1. ScAl7N8 in Cm, no. 8, neutral N monovacancy (V_{N}), site 4b at 0.03 0.26 0.18, N-rich: DFT (r2SCAN) formation energy of the unrelaxed defect 5.55 eV, Δμ_tot 1 μ_B
2. CaCu3Rh4O12 in Im-3, no. 204, neutral Cu monovacancy (V_{Cu}), Cu-rich: DFT (r2SCAN) (remark: Another defect let the crystal relax to a form that is 3 meV per atom lower, so the crystal may be unstable, though in a metal so small a gain may come from the sampling of k-points) formation energy of the unrelaxed defect 3.39 eV, Δμ_tot 3.1 μ_B
3. Mn3Co20B6 in Fm-3m, no. 225, neutral B monovacancy (V_{B}), B-rich: DFT (r2SCAN) formation energy of the unrelaxed defect 1.78 eV, Δμ_tot 3.1 μ_B
4. zinc-blende InP in F-43m, neutral P vacancy, P-rich: r²SCAN+rVV10 formation energy of the unrelaxed defect 3.42 eV, Δμ_tot 1 μ_B
5. monoclinic Y2O3 in C2/m, neutral Y vacancy, site 4i at 0.14 0 0.49, Y-rich: DFT (r2SCAN) formation energy of the unrelaxed defect 15.33 eV, Δμ_tot 1 μ_B
6. gupeiite (Fe3Si), neutral Fe monovacancy (V_{Fe}), site 4a at 0 0 0, Fe-rich: DFT (r2SCAN) formation energy of the unrelaxed defect 1.51 eV, Δμ_tot -0.3 μ_B
7. Hf3GeO8 in P-43m, no. 215, neutral O monovacancy (V_{O}), site 4e at 0.2 0.2 0.2, O-rich: DFT (r2SCAN) formation energy of the unrelaxed defect 5.58 eV, Δμ_tot 0.0 μ_B
8. Ba2GaTaO6 in Fm-3m, no. 225, neutral Ta monovacancy (V_{Ta}), Ta-rich: DFT (r2SCAN) formation energy of the unrelaxed defect 19.28 eV, Δμ_tot 1 μ_B
9. BaCoOS in Cmcm, no. 63, neutral S monovacancy (V_{S}), S-rich: DFT (r2SCAN) formation energy of the unrelaxed defect 4.30 eV, Δμ_tot 0.0 μ_B
10. ZnInGaO4 in R3m, neutral Ga vacancy, Ga-rich: DFT (r2SCAN) formation energy of the unrelaxed defect 9.94 eV, Δμ_tot 3 μ_B
11. stillwellite-type BaBPO5, neutral P monovacancy (V_{P}), P-rich: DFT (r2SCAN) formation energy of the unrelaxed defect 16.24 eV, Δμ_tot 1 μ_B
12. Sc9Te2 in Cmc21, no. 36, neutral Te monovacancy (V_{Te}), site 8b at 0.25 0.37 0.99, Te-rich: DFT (r2SCAN) formation energy of the unrelaxed defect 4.33 eV, Δμ_tot 0.9 μ_B
13. Ta2Se in P4/nmm, no. 129, neutral Ta monovacancy (V_{Ta}), site 2c at 0.25 0.25 0.76, Ta-rich: r²SCAN+rVV10 formation energy of the unrelaxed defect 1.07 eV, Δμ_tot 0.0 μ_B
14. Cu(NO3)2 in Pmn21, neutral N vacancy, site 2a at 0 0.78 0.47, N-rich: DFT (r2SCAN) formation energy of the unrelaxed defect 7.09 eV, Δμ_tot 1 μ_B
15. CuAlSeS in I212121, no. 24, neutral Cu monovacancy (V_{Cu}), Cu-rich: DFT (r2SCAN) formation energy of the unrelaxed defect 0.62 eV
16. briartite (Cu2FeGeS4), neutral S monovacancy (V_{S}), S-rich: DFT (r2SCAN) formation energy of the unrelaxed defect 3.42 eV, Δμ_tot 0.0 μ_B